Computed values

1. O'3-NaNiO2 (C2/m): hybrid DFT (HSE06) unit cell volume 78.32 Å³, number of formula units Z 2
2. barium selenide Ba6Se5 (C2/m): DFT (PBEsol) unit cell volume 842.1 Å³, number of atoms in the cell 22
3. cesium silver strontium iodide Cs2Ag2SrI6 (C2/m): r2SCAN+rVV10 unit cell volume 993.5 Å³, number of formula units Z 2
4. B2 ScPd: DFT (PBEsol) unit cell volume 34.85 Å³, number of formula units Z 1
5. Sc6Mg2B8F (P-3m1): DFT (r2SCAN) unit cell volume (17 atoms) 216.1 Å³
6. V2CSb (P63/mmc): hybrid DFT (HSE06) unit cell volume (8 atoms) 106.6 Å³, volume per atom 13.33 Å³
7. SnS (P63mc): r2SCAN+rVV10 (remark: doubtful: it relaxed to a cell whose proportions differ from the given one's by over 8%) unit cell volume 108.1 Å³, number of formula units Z 2
8. strontium tantalum oxide SrTaO2 (C2/m): vdW-DF-C09 unit cell volume 104.4 Å³, number of formula units Z 2
9. potassium trihydrogen selenite (Pbcn): r2SCANh unit cell volume 635.0 Å³, number of atoms in the cell 48
10. mercury zinc telluride Hg4ZnTe5 (P1): Stillinger-Weber (force field) unit cell volume 325.5 Å³, number of formula units Z 1
11. delafossite copper indium oxide: DFT (PBE) unit cell volume (hexagonal axes) 170.7 Å³, number of formula units Z 3
12. Ge2SeCTe5 (P3m1): r2SCAN+rVV10 unit cell volume (Z = 1) 225.3 Å³